Fe2Ga2O5 [P-3m1] / rVV10 (remark: without LO-TO splitting) / highest-frequency Γ mode without LO–TO splitting: 619 1/cm
CuSc5S4 [C2/m] / DFT (r2SCAN) / incompressibility: 97 GPa
In3GaN3Sb [Pmm2] / DFT (r2SCAN) / density: 6.758 g cm⁻³ / average nearest-neighbor distance: 2.193 Å / cell parameter a: 3.432 Å / length of lattice vector b: 8.134 Å / length of lattice vector c: 5.088 Å / ⟨dNN⟩ (N site, 4-fold coordination): 2.158 Å
Ti3PdO [Pm-3m] / DFT (r2SCAN) / Re εr at 633 nm wavelength: 0.54 / imaginary part of the dielectric function at 633 nm: 19
Cs3PrNd2Te6 [C2/m] / r2SCAN+rVV10 / b-axis electron effective mass: 0.42 m0 / me* along a: 0.42 m0 / me* (⊥ ab): 0.64 m0
Rh2PtGa3 [P-3m1] / DFT (r2SCAN) / formation energy: -0.62 eV/atom
Ti6BBi2 [P-62m] / DFT (r2SCAN) / plasma frequency ωp: 1.49 eV / r.m.s. Fermi speed: 2.15 ×10⁵ m/s / product of resistivity and mean free path: 49.9 ×10⁻¹⁶ Ω m² / lowest plasma frequency ωp: 1.09 eV / ħω_p (max): 2.07 eV / resistivity–mean free path product along the best axis: 25.2 ×10⁻¹⁶ Ω m²
scheelite-type RbIO4, v_O, chemical potentials set by the host's decomposition products / r2SCAN with HSE06 band edges (remark: further charges may be stable) / formation energy in the +1 charge state with the Fermi level at the valence band maximum: -1.18 eV / formation energy in the 0 charge state with the Fermi level at the valence band maximum: 0.03 eV
HfZrTiO6 [P3m1] / r2SCAN+rVV10 / effective mass of electrons: 2.14 m0
β-TeO2 [Pbca] / r2SCAN+rVV10 / average on-site force constant of Te: 395 N/m / average on-site force constant of O: 213 N/m
ordered Hf0.75Zr0.25O2 [P1], Al_Hf, crystallographic site 1a located at 0, 0, 0 / r2SCAN with HSE06 band edges (remark: further charges may be stable) / transition level ε(1+/1-) measured from the VBM: 1.09 eV / transition level ε(1+/1-) measured down from the CBM: 4.69 eV
BaCa2Pd2 [C2/m] / DFT (r2SCAN) / Ca quadrupolar coupling constant CQ (absolute value): 2.48 MHz / maximum calcium nuclear quadrupole resonance (NQR) frequency: 0.481 MHz / main component Vzz of the EFG tensor at Pd: 6.47 ×10²¹ V/m² / (Vxx − Vyy)/Vzz at the Pd site: 0.10 / Pd quadrupolar coupling constant CQ (absolute value): 103 MHz / maximum palladium nuclear quadrupole resonance (NQR) frequency: 30.9 MHz